{"compound": "manganese(II) metasilicate perovskite", "method": "r2SCAN+U", "total magnetic moment per atom [μB/atom]": 0.00}
{"compound": "rhombohedral Au₃Pd₅Th₆", "space_group": "R3, no. 146", "method": "DFT (PBE)", "total magnetic moment per atom [μB/atom]": 0.00}
{"compound": "orthorhombic CuPbS₃Sc", "space_group": "Cmcm, no. 63", "method": "DFT (r2SCAN)", "total magnetic moment per atom [μB/atom]": 0.00}
{"compound": "tetragonal AlFeLi₂O₄", "space_group": "I4̄2m, no. 121", "method": "DFT (r2SCAN)", "total magnetic moment per atom [μB/atom]": 0.00}
{"compound": "cubic AlAuHf", "space_group": "F4̄3m, no. 216", "method": "DFT (r2SCAN)", "total magnetic moment per atom [μB/atom]": 0.00}
{"compound": "tetragonal FNaSn", "space_group": "P4/mmm, no. 123", "method": "r2SCAN+rVV10", "total magnetic moment per atom [μB/atom]": 0.00}
{"compound": "monoclinic AsCaFeO₅", "space_group": "C2/c, no. 15", "method": "r2SCAN+U", "total magnetic moment per atom [μB/atom]": 0.00}
{"compound": "monoclinic AtLuO", "space_group": "P2₁/c, no. 14", "method": "r2SCAN+D4", "total magnetic moment per atom [μB/atom]": 0.00}
{"compound": "monoclinic B₁₀H₄K₄O₁₉", "space_group": "C2/c, no. 15", "method": "DFT (r2SCAN)", "total magnetic moment per atom [μB/atom]": 0.00}
{"compound": "monoclinic CsO₄PbTl", "space_group": "P2/m, no. 10", "method": "r2SCAN+rVV10", "total magnetic moment per atom [μB/atom]": 0.00}
{"compound": "orthorhombic YZr₂", "space_group": "Cmcm, no. 63", "method": "DFT (r2SCAN)", "total magnetic moment per atom [μB/atom]": 0.00}
{"compound": "orthorhombic As₄BeMg", "space_group": "F222, no. 22", "method": "hybrid DFT (HSE06)", "total magnetic moment per atom [μB/atom]": 0.00}
{"compound": "hexagonal FSZr₂", "space_group": "P6₃/mmc, no. 194", "method": "DFT (PBE)", "total magnetic moment per atom [μB/atom]": 0.00}
{"compound": "tetragonal barium diiodide (BaI₂)", "space_group": "P4/nmm, no. 129", "method": "r2SCAN+rVV10", "total magnetic moment per atom [μB/atom]": 0.00}
{"compound": "rhombohedral Nb₃S₆Tl₂", "space_group": "R32, no. 155", "method": "r2SCAN+rVV10", "total magnetic moment per atom [μB/atom]": 0.00}
{"compound": "rhombohedral Ag₂Se₃Sn₂", "space_group": "R3̄m, no. 166", "method": "DFT (PBE)", "total magnetic moment per atom [μB/atom]": 0.00}
{"compound": "hexagonal lithium hexafluoromanganate(IV) (Li₂MnF₆)", "space_group": "P6₂22, no. 180", "method": "DFT (r2SCAN)", "remark": "the magnetic order is undecided", "total magnetic moment per atom [μB/atom]": 0.33}
{"compound": "B2 CoTi", "space_group": "Pm3̄m, no. 221", "method": "DFT (PBE)", "total magnetic moment per atom [μB/atom]": 0.43}
{"compound": "orthorhombic InMg₂", "space_group": "Pnma, no. 62", "method": "DFT (PBEsol)", "total magnetic moment per atom [μB/atom]": 0.00}
{"compound": "orthorhombic PdSe₅Ta₂", "space_group": "Cmcm, no. 63", "method": "r2SCAN+rVV10", "total magnetic moment per atom [μB/atom]": 0.00}
{"compound": "orthorhombic ordered Cd₀.₅Zn₀.₅GeO₃", "space_group": "Pbca, no. 61", "method": "DFT (r2SCAN)", "total magnetic moment per atom [μB/atom]": 0.00}
{"compound": "orthorhombic AgPb₂Se₄Y", "space_group": "Cmmm, no. 65", "method": "DFT (r2SCAN)", "total magnetic moment per atom [μB/atom]": 0.00}
{"compound": "hexagonal B₂InTi₂", "space_group": "P6₃/mmc, no. 194", "method": "DFT (r2SCAN)", "total magnetic moment per atom [μB/atom]": 0.00}
{"compound": "tetragonal AsIr₂LaSi", "space_group": "P4/nmm, no. 129", "method": "DFT (r2SCAN)", "total magnetic moment per atom [μB/atom]": 0.00}